First-principles data

Within r2SCAN, KNpN2 in C2/m (at 300 K) is found to have a median vg (heat carriers, highest-κ direction) of 2.3 km/s and a median heat-carrier lifetime in the most thermally conductive direction of 8.5 ps.

Within optB88-vdW, NaSrInF6 in P312 (at 2.5 GPa) is found to have a volume of 15.5 Å³ per atom.

Within HSE06+SOC, monoclinic Ba4OSn2 in P21/m is found to have an undoped Seebeck coefficient along the best-conducting direction at room temperature of -15 uV/K, an undoped Seebeck coefficient along the best-conducting direction at 600 K of -41 uV/K, an undoped Seebeck coefficient along the best-conducting direction at 900 K of -43 uV/K, a 300 K undoped thermopower along the axis of second-highest σ of -14 uV/K, a 600 K undoped thermopower along the axis of second-highest σ of 30 uV/K and a 900 K undoped thermopower along the axis of second-highest σ of 50 uV/K.

Within vdW-DF2, rhombohedral Se2Ti in R-3m is found to have a formation energy from the elements of -1.11 eV atom⁻¹.